FeH<sub>2</sub>Cl<sub>2</sub> (Cccm) / r2SCAN+U+rVV10 / hole DOS mass m<sub>dh</sub> 6.3 m₀ / N<sub>v</sub> at 300 K 4e+20 cm⁻³ / separation of the two highest valence bands in the VBM spin channel 0.00 eV
La<sub>4</sub>Ge<sub>3</sub> (I-43d) / r2SCAN / electron occupation of the 5d subshell per lanthanum atom 2.0 / centre of gravity of the occupied La 5d states with respect to the Fermi energy -1.88 eV / electron occupation of the 4f subshell per lanthanum atom 0.1 / centre of gravity of the occupied La 4f states with respect to the Fermi energy -1.15 eV / electron occupation of the 4s subshell per germanium atom 1.4 / centre of gravity of the occupied Ge 4s states with respect to the Fermi energy -7.63 eV